First-principles data

According to r2SCAN+D4, SbONCl8 in C2 has a total spin moment of 0.00 μB per formula unit. According to DFT-HSE06, Ni5PtAl2 in I4/mmm (remark: another spin order may be lower) has a total magnetic moment per formula unit of 2.37 μB. According to DFT-r2SCAN, Ca2MnIr3Ga4 in P-4m2 has a magnetic moment of 0.00 μB/formula unit. At the optPBE-vdW level, Fe9Co2Pd in P4/mmm (remark: another spin order may be lower) shows a total spin moment of 26.57 μB per formula unit. According to DFT-r2SCAN, TiVMoN3 in P-6 (remark: the magnetic order is undecided) has a total magnetic moment per formula unit of 0.00 μB. At the DFT-r2SCAN level, Cu3GaO6 in C2/m shows a magnetic moment of 0.00 μB/formula unit. At the optB88-vdW level, Pb2HfRuO6 in P4/mmm (remark: another spin order may be lower) shows a net magnetic moment of 1.42 μB per formula unit. According to DFT (LDA), LiVNCl in P-6m2 has a total magnetic moment of 0.34 μB per formula unit. At the DFT-HSE06 level, Ba2Fe2O5 in P4/mmm (remark: not the ground state) shows a magnetic moment per formula unit of 10.00 μB. According to r2SCAN+rVV10, AmBrCl in Pnma has a total magnetic moment per formula unit of 7.00 μB. At the PBE+U level, CsMnO(TeO3) in C2/m shows a total spin moment of 0.00 μB/formula unit. At the r2SCAN+rVV10 level, InSe in R-3 shows a total spin moment of 0.00 μB/formula unit. At the DFT-r2SCAN level, AgNiPd3Se4 in P21 shows a net magnetic moment per formula unit of 0.00 μB. At the r2SCAN+rVV10 level, PtCuAl3 in P3m1 shows a total magnetic moment of 0.00 μB/formula unit. At the DFT (LDA) level, V3Mn3Sn2 in Pm (remark: another spin order may be lower) shows a net moment of 2.71 μB per formula unit. At the HSE06+D3(BJ) level, CuF3 in C2/m (remark: other calculations of this phase find no net moment) shows a total spin moment per formula unit of 2.0 μB.